Within r²SCAN, intermetallic MoGa2 in Cmcm is found to have a theoretical density of 8.64 g/cm^3, an energy relative to the most stable decomposition products of -6 meV/atom, an E_coh of 3.95 eV/atom and a DOS at E_F of 0.28 per eV per atom.
Within r²SCAN, V2Co3Al in P4/mmm is found to have a theoretical density of 7.125 g/cm^3, an average distance from each atom to its closest neighbor of 2.468 Å, a unit-cell parameter a of 2.875 Å, a unit cell dimension c of 8.619 Å and a ⟨d⟩ from the Co site to its 14 NNs of 2.655 Å.
Within r²SCAN, CaMg2Cu4 in I4/mcm (remark: elastically unstable) is found to have a theoretical density of 4.72 g/cm^3.
Within r²SCAN, HfTi3C4 (hafnium titanium carbide) in Pm-3m is found to have a theoretical density of 7.121 g/cm^3, an average distance from each atom to its closest neighbor of 2.210 Å, a unit-cell parameter a of 4.419 Å and a ⟨d⟩ from the Ti site to its 6 NNs of 2.210 Å.
Within r²SCAN, Ta2Zr4C3 (tantalum zirconium carbide) in P3m1 is found to have a theoretical density of 8.812 g/cm^3, an average distance from each atom to its closest neighbor of 2.254 Å, a unit-cell parameter a of 3.240 Å, a unit cell dimension c of 15.81 Å and a ⟨d⟩ from the Zr site to its 3 NNs of 2.302 Å.